Calculated properties

We ran DFT (r2SCAN) on Sr₂Ag₆InGa (space group C2/m, no. 12) and found that its strontium 4d density of states at the Fermi energy per eV per strontium atom is 0.39, its silver 4d density of states at the Fermi energy per eV per silver atom is 0.036, its indium 5s density of states at the Fermi energy per eV per indium atom is 0.041, its indium 5p density of states at the Fermi energy per eV per indium atom is 0.61, its gallium 4s density of states at the Fermi energy per eV per gallium atom is 0.048 and its gallium 4p density of states at the Fermi energy per eV per gallium atom is 0.57.

We ran r2SCAN+D3(BJ) on iron(II) sulfide (space group P4/nmm, no. 129) (under uniaxial strain of -2% in the [100] direction) and found that its lowest optical phonon frequency at Γ (imaginary shown as negative) is 261.5 1/cm.